compound  space group  functional  remark  result
Ti4Mn3Rh  P4/mmm  OFR2  -  unit-cell volume (8 atoms) 105.7 Å³; volume per atom 13.21 Å³
Co₃AuN (cobalt gold nitride)  P4̄m2, #115  DFT-PBEsol  not the ground state  unit-cell volume 53.45 Å³; number of atoms in the cell 5
TaVC₂ (tantalum vanadium carbide)  Pmmn, #59  DFT-PBEsol  -  unit-cell volume 79.50 Å³; number of atoms in the cell 8
LiAlS2  I-42d  DFT (LDA)  -  unit-cell volume 305.2 Å³; number of atoms in the cell 16
TiNbW₂Ru₄Co₈  I4mm, #107  SevenNet-l3i5 (machine-learned potential)  -  unit-cell volume (32 atoms) 409.3 Å³
Mo2GaC MAX phase  P63/mmc  TM  -  unit-cell volume (8 atoms) 104.9 Å³; volume per atom 13.11 Å³
GeSi2Te5  P21/c  HSE06+D3  -  unit-cell volume 940.8 Å³; number of atoms in the cell 32
rock-salt HfC  Fm-3m  DFT-PBEsol  -  unit-cell volume 97.73 Å³; number of formula units Z 4